Simulation summary

Q: What does r2SCAN give for tetragonal Ga4RhZn (#140)?
A: The unscreened plasma energy of free electrons is 5.19 eV, the least unscreened plasma energy over polarisations is 5.03 eV, the lowest plasmon is 14.74 eV, the plasmonic quality −ε1/ε2 at 633 nm is 0.28, the sunlight absorbed by an opaque piece is 35 % and the daylight through a 10 nm film is 24 %.

Task: estimate the PBEsol result for tetragonal CeOPPt (#129) (at p = 8 GPa).
Answer: volume 14.8 Å³ per atom

Task: estimate the r2SCAN+rVV10 result for Zn2GaGeSiAs5 (C2221).
Answer: shear modulus 47 GPa and Young's modulus 116 GPa

Q: What does r2SCAN give for tetragonal As2CaPd5Y (#123)?
A: The states at the Fermi level is 0.21 per eV per atom.

Q: What does r2SCAN give for HfPd6Al5 (Immm)?
A: The elastic constant (C11) is 247 GPa, the elastic constant (C12) is 157 GPa, the elastic constant (C13) is 95.5 GPa, the elastic constant (C22) is 199 GPa, the elastic constant (C23) is 152 GPa and the elastic constant (C33) is 257 GPa.

Task: estimate the PBEsol result for a (001) film of CmAs (about 12 Å thick).
Answer: lattice constant a 4.115 Å, mean distance to the nearest neighbour 2.879 Å and height between the outermost atoms 8.844 Å

Q: What does DSH give for rhombohedral MgS2Zn (#160) (biaxially strained by -4.5% in the (0001) plane)?
A: The calculated band gap is 4.41 eV.

Task: estimate the r2SCAN+rVV10 result for tetragonal AgAs4GeSn2 (#121).
Answer: interband ε2 (0.5 eV) 10, interband ε2 (0.75 eV) 11, interband ε2 (1 eV) 3.6, interband ε2 (1.25 eV) 1.5, interband ε2 (1.5 eV) 3.7 and interband ε2 (2 eV) 11

Q: What does r2SCAN give for tetragonal AgNbO3 (#80)?
A: The magnetic moment is 0.00 μB per atom.

Q: What does r2SCAN give for LiLa2Ge6 (Amm2)?
A: The magnetic moment is 0.00 μB per atom.

Q: What does evGW0@r2SCAN give for a neutral vacancy on the boron sublattice in rhombohedral B2MnO6Sr (#148) (40-atom supercell) (remark: doubtful)?
A: The calculated widest gap near the Fermi level is 2.087 eV and the calculated gap between filled and empty levels is 2.087 eV.

Q: What does rVV10 give for monoclinic Te4TiZr (#10) (-2% uniaxial strain parallel to [001])?
A: The lowest optical phonon at the zone centre (negative if imaginary) is 72.55 cm⁻¹.

Q: What does r2SCAN+rVV10 give for C7H5N4Tl (C2/c)?
A: The field gradient Vzz (Tl) is 8.29 ×10²¹ V/m² and the field gradient's asymmetry (Tl) is 0.27.

Q: What does r2SCAN with spin–orbit coupling give for triclinic C13H22O (#2)?
A: The valence spin splitting is 0.00 meV, the valence spin splitting coefficient α is 0.00 eV Å, the conduction spin splitting is 0.00 meV and the conduction spin splitting coefficient α is 0.00 eV Å.

Q: What does rev-vdW-DF2 give for 1T-PdSe2 (#164) (at p = 20 GPa)?
A: The density of states within about 0.2 eV of the Fermi level is 0.405 states/eV per atom and the mean Fermi velocity is 6.431 10⁵ m/s.

Task: estimate the r2SCAN result for hexagonal In3Pt2Y (#191).
Answer: reflectance (450 nm) 46 %, reflectance (550 nm) 49 %, reflectance (633 nm) 46 % and reflectance (650 nm) 47 %

Q: What does r2SCAN with HSE06 band edges give for Sr on La's site in SrLa2O4 (Fd-3m) (remark: further charges may be stable)?
A: The unpaired electrons (charge 0) is 1 and the unpaired electrons (charge -1) is 0.00.

Task: estimate the r2SCAN+rVV10 result for tetragonal Br6H8P2V (#87).
Answer: site moments (V) 1.03 μB

Q: What does r2SCAN give for triclinic N3SrW (#1) (600 K)?
A: The cubic forces at classical thermal displacements percent of harmonic is 20, the four phonon percent of heat carrying phonons scattering is 13 and the tunnelling percent of conductivity is 9.

Task: estimate the r2SCAN+rVV10 result for Rb3LiTl2I6 (C2/m).
Answer: nearest neighbours (Li–I) 3.15 Å, nearest neighbours (Tl–I) 3.47 Å and nearest neighbours (Rb–I) 3.56 Å

Task: estimate the r2SCAN+rVV10 result for cubic B4H16Zr (#215).
Answer: electron effective mass 1.80 electron masses

Task: estimate the r2SCAN result for K2P2O5F2 (C2/c).
Answer: nearest neighbours (P–O) 1.48 Å, nearest neighbours (P–F) 1.58 Å and nearest neighbours (K–O) 2.71 Å

Q: What does r2SCAN+rVV10 give for monoclinic S6U2Zr (#12)?
A: The nearest neighbours (Zr–S) is 2.55 Å and the nearest neighbours (U–S) is 2.69 Å.

Task: estimate the r2SCAN result for Pd2CuAu4 (C2/m).
Answer: elastic constant (C11) 213 GPa, elastic constant (C12) 155 GPa, elastic constant (C13) 126 GPa, elastic constant (C22) 193 GPa, elastic constant (C23) 146 GPa and elastic constant (C33) 216 GPa